DFT results

wurtzite-stannite Cu₂CdSiSe₄(120) surface, outermost layer CuSe, subsurface CdSe and Se, from the bulk band edges by hybrid DFT (HSE06) → surface ionization energy 5.44 eV
orthorhombic Ba₂CrN₃ [Cmce] by hybrid DFT (HSE06) → calculated least direct gap 1.13 eV
orthorhombic La₆In₅Ga [Cmmm] by DFT (r2SCAN) → electrons per atom (filled shells, In 5p) 1.9, band centre from the Fermi level (filled shells, In 5p) -1.47 eV, electrons per atom (filled shells, Ga 4s) 1.3, band centre from the Fermi level (filled shells, Ga 4s) -5.84 eV, electrons per atom (filled shells, Ga 4p) 2.0, band centre from the Fermi level (filled shells, Ga 4p) -1.38 eV
hexagonal AgZn₃ [P6̄m2] by DFT (r2SCAN) → interband ε2 (3 eV) 14, interband ε2 (5 eV) 1.9
rhombohedral K₄HgAs₂ [R3̄m] by r2SCAN+rVV10 → distance to the next valence band 0.00 eV
monoclinic La₂CuSn [P2₁/m] by DFT (r2SCAN) → mean Bader charge (La) 1.24 e, mean Bader charge (Cu) -0.99 e, mean Bader charge (Sn) -1.48 e
triclinic C₃H₆N₈ [P1̄], at 2 GPa by DFT-LDA → calculated band gap 3.93 eV
rhombohedral ordered Sn₀.₅Ge₀.₅Te [R3m], temperature: 600, bands: hse06, carriers: electrons, doping: 19 by perturbation theory (r2SCAN) → electronic permittivity, as AMSET was given it 32.5
triclinic Chevrel phase EuMo₆S₈ by DFT (r2SCAN) → electrons per atom (filled shells, Eu 5d) 1.4, electrons per atom (filled shells, Eu 4f) 6.7, band centre from the Fermi level (filled shells, Eu 4f) -0.50 eV, electrons per atom (filled shells, Mo 4d) 5.1, band centre from the Fermi level (filled shells, Mo 4d) -2.63 eV, electrons per atom (filled shells, S 3p) 4.5
a-Si–La–O–N (32.1 at.% Si, 9 at.% La, 21.2 at.% O and 37.7 at.% N) by DFT (r2SCAN) (remark: a learned potential made the glass) → static dielectric constant 11.560
triclinic C₉H₁₀N₄S₂ [P1̄] by r2SCAN+rVV10 → electron density of states mass 4.7 m_e, effective density of conduction states at 300 K 2.5e+20 per cm³, distance to the next conduction band 0.06 eV, hole mass 4.2 m_e, hole density of states mass 4.9 m_e, effective density of valence states at 300 K 2.7e+20 per cm³
Si2(CN2)N2 [Aea2], interstitial Fe, in equilibrium with the phases into which the crystal would decompose by r2SCAN with HSE06 band edges → formation energy with Fermi level at valence band top (charge -3) 16.66 eV, formation energy with Fermi level at valence band top (charge -4) 23.42 eV
hexagonal Ba₅Ru₂O₁₀ [P6₃/mmc] by DFT (r2SCAN) → electrons per atom (filled shells, Ba 5p) 5.9, band centre from the valence band top (filled shells, Ba 5p) -11.42 eV, electrons per atom (filled shells, Ru 4d) 5.6, band centre from the valence band top (filled shells, Ru 4d) -4.23 eV, electrons per atom (filled shells, O 2p) 5.1, band centre from the valence band top (filled shells, O 2p) -2.56 eV
tetragonal ScNi₂Ge₂ [P4/nmm] by DFT (r2SCAN) → volume 14.8 Å³/atom
Ge [P43212], +1% biaxial strain in the (001) plane by GFN1-xTB (tight binding) → mean electron mass 0.10 m_e; vs experiment: unstrained Ge (Fd-3m): electron mass = 1.64 m_e (heavy electrons (larger of two masses))
tetragonal LiAg₃I₄ [I4̄2m], +3% isotropic strain within the (001) plane by PET-OMAD-S (machine-learned potential) → volume 33.5 Å³/atom
cubic W₃Mn [Pm3̄n] by DFT (r2SCAN) → mean Bader basin volume (W) 16.4 Å³, mean Bader basin volume (Mn) 11.4 Å³
tetragonal LiMnSb [P4/nmm], neutral Sb on the Mn site, 24-atom simulation cell by DFT (PBEsol) → calculated gap between filled and empty levels 0.000 eV
tetragonal MnFeAl [P4/nmm] by DFT (r2SCAN) → plasma frequency 3.76 eV, rms Fermi velocity 3.93 ×10⁵ m/s, resistivity times mean free path 16.4 ×10⁻¹⁶ Ω m², lowest plasma frequency 2.48 eV, highest plasma frequency 4.26 eV, resistivity times mean free path along best axis 13.8 ×10⁻¹⁶ Ω m²
monoclinic K₁₄Fe₄O₁₃ [P2₁/c] by r2SCAN+U → bulk over shear modulus 2.11, longitudinal sound speed 5.12 km/s, transverse sound speed 2.76 km/s, mean sound speed 3.08 km/s, Debye temperature 346 K, minimum lattice thermal conductivity 0.84 W/(m K)
tetragonal HfZr₄Zn₃ [P4/mmm] by DFT (r2SCAN) (remark: doubtful: it relaxed to a cell whose proportions differ from the given one's by over 8%) → density of states within about 0.2 eV of the Fermi level 0.694 states/eV per atom
trigonal ordered Ba₀.₅Ca₀.₅AuAg [P3̄m1], at 2 GPa by SevenNet-l3i5 (machine-learned potential) → lowest optical phonon at the zone centre (negative if imaginary) 44.98 cm⁻¹
monoclinic Y₂AtBr₂ [C2/m] by r2SCAN+rVV10 → energy above hull 21 meV/atom, density 5.61 g/cm³, formation energy with spin-orbit coupling -1.476 eV/atom
orthorhombic PdSbS [Pca2₁] by DFT (r2SCAN) → resistivity times mean free path along worst axis 26.9 ×10⁻¹⁶ Ω m²
La3Ni2Ag4 [C2/m] by DFT (r2SCAN) → field gradient Vzz (Ni) -5.25 ×10²¹ V/m², field gradient's asymmetry (Ni) 0.96, quadrupole coupling size (Ni) 20.6 MHz, highest NQR line (Ni) 11.8 MHz
orthorhombic La₆Ge₂Bi [Immm] by DFT (r2SCAN) → net moment 0.32 μB/atom
monoclinic Sr₂Cu₂Sn [C2/c] by DFT (r2SCAN) → plasma frequency 1.65 eV, rms Fermi velocity 3.83 ×10⁵ m/s, resistivity times mean free path 74.6 ×10⁻¹⁶ Ω m², lowest plasma frequency 1.22 eV, highest plasma frequency 2.05 eV, resistivity times mean free path along best axis 53.7 ×10⁻¹⁶ Ω m²
trigonal LaSnSbO₆ [P312] by DFT (r2SCAN) → energy above hull 0.0 meV/atom, cohesive energy 5.33 eV/atom, density 6.13 g/cm³, formation energy with spin-orbit coupling -2.345 eV/atom
tetragonal TiNbMoZn(110) surface [P4mm], t_film = 4.6 Å by DFT (PBEsol) → surface energy 2.24 J/m2
trigonal ordered Mg₀.₂Hg₀.₈Se [P3m1] by r2SCAN+rVV10 → shear modulus 12.8 GPa, Young's modulus 35.5 GPa, Poisson ratio 0.39, density 7.13 g/cm³, hydrostatic bulk modulus 52.2 GPa, universal anisotropy index 0.32
Rb2Sn2O3 [R-3m] by r2SCAN+SOC → undoped Seebeck coefficient (a, 600 K) 281 μV/K, undoped Seebeck coefficient (a, 900 K) 172 μV/K, undoped Seebeck coefficient (c, 600 K) 287 μV/K, undoped Seebeck coefficient (c, 900 K) 138 μV/K
theta-Al₂O₃, Mg–vacancy complex (Mg_Al–V_Al) by hybrid DFT (HSE06) (remark: Mg_Al–v_Al(+2) can rearrange into a lower defect; the host may rearrange around Mg_Al–v_Al(+2); Mg_Al–v_Al can rearrange into a lower defect; v_Al(+2) can rearrange into a lower defect; the host may rearrange around v_Al(+2)) → binding energy (positive if they attract) (Fermi level at the valence band's top) 0.59 eV